Computed values

Crystal & Space group & Case & Theory & Remark & Result \\
\hline
rhombohedral Ba₃ZnPtO₆ & R-3c, no. 167 & V_Zn, in the growth environment that most promotes this defect & r2SCAN with HSE06 band edges & further charges may be stable & formation energy with Fermi level in mid gap -0.07 eV \\
rhombohedral Ni₂RhAl₄ & R-3m, no. 166 & fixed Ir₂RhAl₄ cell & PBEsol & - & density of states within about 0.2 eV of the Fermi level 0.270 states/eV per atom \\
hexagonal CoNi & P-6m2, no. 187 & - & r2SCAN & - & reflectance (450 nm) 68 %; reflectance (550 nm) 73 %; reflectance (633 nm) 66 %; reflectance (650 nm) 65 % \\
(103) orthorhombic magnesium indium oxide surface & Imma, no. 74 & - & r2SCAN & - & surface energy 1.43 J/m² \\